DFT results

La2Zr2O7 (space group P21) by r2SCAN -> conventional cell volume (44 atoms) 634.0 Å³
SnZnCaN2 (space group R-3m) by r2SCAN -> conventional cell volume (hexagonal axes) 444.0 Å³, number of atoms in the cell 30, volume per atom 14.80 Å³
ZnAgLiSiSe4 (space group I-4) by PBEsol -> unit-cell volume 363.6 Å³, number of atoms in the cell 16, volume per atom 22.73 Å³
InB4NP4 (space group R3m) by MACE-MPA-0 (machine-learned potential) -> volume of the conventional unit cell (hexagonal axes) 394.6 Å³, number of formula units Z 3
MgCdSc8Zr2 (space group I4/mmm) by HSE06 -> cell volume V 574.6 Å³, number of atoms in the cell 24
Ge2Si2N4SO (space group Cm) by MACE-MPA-0 (machine-learned potential) -> unit-cell volume 271.5 Å³, number of formula units Z 2, volume per atom 13.57 Å³
AlCuCo (space group P3m1) by MACE-MPA-0 (machine-learned potential) -> conventional cell volume 36.54 Å³, number of formula units Z 1
CoVSi4 (space group R-3m) by SevenNet-l3i5 (machine-learned potential) -> cell volume (hexagonal axes, 18 atoms) 248.6 Å³
CaBaLi2As2 (space group P-3m1) by MACE-MPA-0 (machine-learned potential) -> unit cell volume 142.0 Å³, number of formula units Z 1, volume per atom 23.67 Å³
GaZrSc (space group P4/nmm) by r²SCAN+D3(BJ)-ATM -> unit-cell volume 122.0 Å³, number of atoms in the cell 6
CuP2TeO8 (space group P21/m) by r2SCAN -> unit cell volume 303.8 Å³, number of formula units Z 2
KLaHfZrO6 (space group Cm) by vdW-DF2 -> unit-cell volume 399.0 Å³, number of formula units Z 2